Calculations on Li3Ni5O10 (space group P1) with Boltzmann equation in r2SCAN+U (remark: without scattering by spins) yield a lattice thermal conductivity anisotropy κ_max/κ_min at 300 K (r2SCAN+U, BTE) of 5.00, a smallest principal value of the lattice thermal conductivity tensor at 300 K from the Boltzmann transport equation with r²SCAN+U of 2.71 W m-1 K-1 and a r2SCAN+U direction-averaged lattice thermal conductivity κL at 300 K of 9.50 W m-1 K-1.